Simulation summary

We ran r²SCAN on La2Ni2Sn (C2/c) and found that its mean interband ε″ (800–2500 nm) is 41. We ran r²SCAN on La2CuZn4Ga3 (P-4m2) and found that its mean interband ε″ (800–2500 nm) is 33. When Ta3VC2As2 (P3m1) is calculated with r²SCAN, the mean interband ε″ (800–2500 nm) is 33. We ran r²SCAN on Ti2Zn5Ge (Pbam) and found that its mean interband ε″ (800–2500 nm) is 27.